Simulation summary

MgScAu2 (Fm-3m) | LDA | unit-cell volume (16 atoms) 279.6 Å³ | volume per atom 17.48 Å³
Zn₄SSeTe₂ (I-42m) | HSE06 | unit-cell volume 401.8 Å³ | number of formula units Z 2
Hf₃Nb₂O₁₀ (I4/mmm) | r²SCAN | unit-cell volume 314.5 Å³ | number of atoms in the cell 30
HgAsP (P3m1) | PET-MAD-S 1.6 (machine-learned potential) | unit-cell volume 74.75 Å³ | number of formula units Z 1 | volume per atom 24.92 Å³
MnNi₅ (Cmmm) | SevenNet-l3i5 (machine-learned potential) | unit-cell volume 131.7 Å³ | number of formula units Z 2
Ba2Bi2Te (Immm) | r²SCAN+rVV10 | unit-cell volume (Z = 2) 396.0 Å³
AlRuGa (Pmmm) | SOGGA | unit-cell volume 49.19 Å³ | number of formula units Z 1
HfVO₄ (Pmc2₁) | MACE-MPA-0 (machine-learned potential) | unit-cell volume 226.7 Å³ | number of formula units Z 2
TiCu₂Al (P6₃/mmc) | PET-OMat-S (machine-learned potential) | unit-cell volume 113.0 Å³ | number of formula units Z 2
Sn₂Ge₃SSe₄ (R3m) | GGA-PBEsol | unit-cell volume (hexagonal axes) 692.1 Å³ | number of formula units Z 3
titanium(III) phosphate (Cmcm) | GGA-PBEsol | unit-cell volume (Z = 4) 256.3 Å³
Y₂ZnSb₄ (P-4m2) | r²SCAN | unit-cell volume 185.0 Å³ | number of atoms in the cell 7 | volume per atom 26.43 Å³
Rb₃KBi₄O₁₂ (P4/mmm) | r²SCAN | unit-cell volume 302.2 Å³ | number of atoms in the cell 20
In₂GaAlP₄ (Cm) | GFN1-xTB (tight binding) | unit-cell volume (16 atoms) 380.8 Å³ | volume per atom 23.80 Å³
Sr₂LuRuO₆ (P4/mmm) | SevenNet-0 (machine-learned potential) (remark: not the ground state) | unit-cell volume 140.4 Å³ | number of atoms in the cell 10
PbCdSn₂Te₄ (P2/m) | BEEF-vdW | unit-cell volume (8 atoms) 268.9 Å³
titanium monoselenide (P6₃/mmc) | LDA | unit-cell volume 66.28 Å³ | number of atoms in the cell 4
copper nitride (Pm-3m) | LDA | unit-cell volume (Z = 1) 51.88 Å³ | volume per atom 12.97 Å³
Nb₂Se (P4/nmm) | rVV10 | unit-cell volume 118.8 Å³ | number of atoms in the cell 6
HfZr3O8 (I-42m) | PET-MAD-S 1.6 (machine-learned potential) | unit-cell volume 270.1 Å³ | number of formula units Z 2
CaF2-type nickel disilicide | GGA-PBEsol | unit-cell volume 156.5 Å³ | number of atoms in the cell 12 | volume per atom 13.04 Å³
Sc₃Rh₃FeCo₂Cd₃ (Imm2) | GGA-PBEsol | unit-cell volume (24 atoms) 369.2 Å³ | volume per atom 15.38 Å³
Ba₂IrPtGa₂ (P2₁) | r²SCAN+rVV10 | unit-cell volume 314.5 Å³ | number of atoms in the cell 12 | volume per atom 26.21 Å³
L21 Cu2ZnAl (Fm-3m) | HSEsol | unit-cell volume (16 atoms) 202.1 Å³